As measured, MgAg (Pm-3m) has a = 3.31 Å (CsCl type, 298 K) and a density of 6.089 g/cm³ (beta', single crystal, 150 K). Within PBEsol, β′-MgAg is found to have a lattice constant a of 3.283 Å, a density of 6.202 g/cm³ and a mean distance to the nearest neighbour of 2.843 Å.

monoclinic BaPbCl4 (P21/m, no. 11) was studied in r²SCAN+rVV10, where its magnetic moment equals 0.00 μB per atom.

hexagonal aluminum diboride (P6/mmm, no. 191) was studied in AM05, where its density of states within about 0.2 eV of the Fermi level equals 0.123 states/eV per atom, its Drude plasma energy (mean over directions) equals 9.019 eV, its Drude plasma energy (in the basal plane) equals 8.339 eV, its Drude plasma energy (along c) equals 10.24 eV, its resistivity times mean free path, ρλ (mean over directions) equals 9.056 10⁻¹⁶ Ω m² and its resistivity times mean free path, ρλ (in the basal plane) equals 10.89 10⁻¹⁶ Ω m².

Experiment gives unstrained AlSb (zincblende, F-43m) a hole mass of 0.4 m_e (300 K). aluminum antimonide (+0.75% strain applied along the [111] axis) was studied in optB88-vdW, where its hole mass (harmonic mean over directions) equals 0.162 m_e, its energy relative to the unstrained cell equals 0.459 meV/atom and its uniaxial stress, positive in tension equals 0.663 GPa.

Within GW (G0W0 from r²SCAN), orthorhombic CsScO2 (Pna21, no. 33) is found to have a calculated band gap of 5.88 eV.

monoclinic Rb2Pt3Nb2O12 (C2/m, no. 12) was studied in r²SCAN+rVV10, where its density equals 5.95 g/cm³, its energy above competing phases equals 79 meV/atom and its cohesive energy equals 5.26 eV/atom.

tetragonal GaAlBi2 (P-4m2, no. 115) (+2% [001] uniaxial strain, lateral dimensions fixed) was studied in PBE, where its calculated band gap equals 0.00 eV.

Within r2SCAN, rhombohedral KScS2 (R-3m, no. 166) is found to have a density of 2.67 g/cm³ and a cohesive energy of 4.73 eV/atom.